Computed values

When Au5Li in #10 is calculated with DFT (PBEsol), the unit cell volume is 99.29 Å³ and the number of atoms in the cell is 6.

We ran PET-OMAD-S (machine-learned potential) on kesterite-type CZTSe and found that its unit cell volume is 362.0 Å³ and its number of atoms in the cell is 16.

When TaPt2Al5 in I4/mmm is calculated with EAM (force field) (remark: doubtful: it relaxed to a cell whose proportions differ from the given one's by over 8%), the unit cell volume is 255.0 Å³ and the number of atoms in the cell is 16.

When AgIn2Sr in #160 is calculated with WC, the unit cell volume (hexagonal axes) is 332.7 Å³ and the number of atoms in the cell is 12.

When B4C4LiNa3 in #187 is calculated with MS2, the unit cell volume is 109.0 Å³ and the number of atoms in the cell is 12.

When Sr4Mg2BiP3 in Cm is calculated with DFT (PBEsol), the unit cell volume is 566.2 Å³ and the number of atoms in the cell is 20.

When CoGeLa2 in #11 is calculated with r2SCAN meta-GGA, the unit cell volume is 207.5 Å³ and the number of atoms in the cell is 8.

When Li3Ni2O6Ru in #5 is calculated with r2SCAN+U, the unit cell volume (Z = 2) is 213.4 Å³.

We ran r2SCAN meta-GGA on B2 CdY and found that its unit cell volume (Z = 1) is 52.20 Å³.

When BiCu6Pd2Sb in #187 is calculated with DFT-LDA, the unit cell volume (10 atoms) is 154.2 Å³.

When D024 Pd3Zr is calculated with r2SCAN meta-GGA, the unit cell volume (16 atoms) is 256.2 Å³.

We ran SevenNet-l3i5 (machine-learned potential) on GaMgNiSr in #160 and found that its unit cell volume (hexagonal axes, Z = 3) is 276.0 Å³ and its volume per atom is 23.00 Å³.

We ran HSE06 hybrid DFT on KRhF6 in R-3 and found that its unit cell volume (hexagonal axes, Z = 3) is 379.8 Å³.

When CoIn8Y2 in #123 is calculated with DFT (PBEsol), the unit cell volume (11 atoms) is 245.3 Å³.

We ran r2SCAN+rVV10 on CsMg(NH)(NH2) in Pnma and found that its unit cell volume is 376.9 Å³ and its number of atoms in the cell is 28.

When Ir3SrTe6 in #162 is calculated with r2SCAN meta-GGA, the unit cell volume (10 atoms) is 303.7 Å³.